Computed values

Calculations on Ni2Cu2Zn in R-3m, rhombohedral with r²SCAN yield a volume of the unit cell (hexagonal axes, Z = 3) of 171.6 Å³ and a volume per atom of 11.44 Å³. Calculations on ZrTi2Pd3Zn6 in Imm2, orthorhombic with r²SCAN yield a cell volume of 360.5 Å³ and a number of formula units Z of 2. With GGA-PBE, we obtain for YRu2Si2 in I4/mmm a unit cell volume (Z = 2) of 167.5 Å³ and a volume per atom of 16.75 Å³. Calculations on Mn2Si2P in P-4c2, tetragonal with GGA-PBE yield a cell volume of 244.0 Å³ and a number of atoms in the cell of 20. Calculations on LiCa2NTe in P4/mmm, tetragonal with LAK yield a unit cell volume of 104.4 Å³, a number of formula units Z of 1 and a volume per atom of 20.89 Å³. Calculations on BaPbHfZrO6 in Cm, monoclinic with r²SCAN yield a unit cell volume of 291.3 Å³, a number of formula units Z of 2 and a volume per atom of 14.57 Å³. Calculations on Hf3N in R-3c with BLYP yield a unit cell volume (hexagonal axes) of 432.4 Å³ and a number of formula units Z of 6. With HSE, we obtain for TaMo7 in P4/mmm, tetragonal a unit cell volume of 125.4 Å³ and a number of formula units Z of 1. Calculations on antimony monohydride in P2_1/m, monoclinic with LDA+SOC yield a cell volume V of 75.63 Å³, a number of formula units Z of 2 and a volume per atom of 18.91 Å³. Calculations on carbon diselenide in P4_2/mnm, tetragonal with HSE06+D3 (remark: doubtful: it relaxed to a cell whose proportions differ from the given one's by over 8%) yield a unit cell volume (6 atoms) of 213.9 Å³. Calculations on Rb2TlH3S3 in Cm, monoclinic with HSE yield a cell volume (18 atoms) of 476.5 Å³ and a volume per atom of 26.47 Å³. With GGA-PBE, we obtain for SrPtSi in P63/mmc a unit cell volume (6 atoms) of 141.6 Å³. With r²SCAN, we obtain for ZrSi7C8 in P3m1, trigonal a volume of the conventional unit cell of 176.2 Å³ and a number of formula units Z of 1. With r²SCAN+rVV10, we obtain for RbK2NpS4 in P2/m, monoclinic a volume of the unit cell (8 atoms) of 233.0 Å³. Calculations on MgZn(OH)4 in P-3m1, trigonal with r²SCAN+rVV10 yield a volume of the unit cell of 78.50 Å³ and a number of formula units Z of 1. With r²SCAN+U, we obtain for Ba2ScWO6 in C2/m, monoclinic a unit-cell volume (40 atoms) of 580.4 Å³. With MACE-MPA-0+D3(BJ) (machine-learned potential), we obtain for SnHfSiO6 in P2, monoclinic a cell volume of 179.3 Å³ and a number of atoms in the cell of 9. Calculations on LiBiZr2O6 in R3 with GGA-PBEsol yield a volume of the unit cell (hexagonal axes, 30 atoms) of 391.9 Å³. With GGA-PBEsol, we obtain for PtNiSi4 in R-3m, rhombohedral a conventional cell volume (hexagonal axes) of 262.4 Å³ and a number of formula units Z of 3. With r²SCAN, we obtain for ZrCoBi in F-43m, cubic a volume of the conventional unit cell of 236.5 Å³ and a number of atoms in the cell of 12. Calculations on LiVFe2Si2 in P-3m1, trigonal with r²SCAN yield a volume of the unit cell of 69.48 Å³ and a number of formula units Z of 1. With GGA-PBE, we obtain for cesium strontium chloride in P1, triclinic a unit-cell volume (5 atoms) of 186.5 Å³. Calculations on SrCaMgTeO6 in Cm, monoclinic with AM05 yield a unit cell volume of 243.3 Å³, a number of formula units Z of 2 and a volume per atom of 12.17 Å³. With GGA-PBE, we obtain for TaPtSn in F-43m, cubic a cell volume (12 atoms) of 249.6 Å³.